formula  space group  method  result
CaPdF6  Fm-3m  r²SCAN  unit cell volume (32 atoms) 568.4 Å³
NiHfN2  I41/amd  r²SCAN  unit cell volume 169.1 Å³; number of atoms in the cell 16; volume per atom 10.57 Å³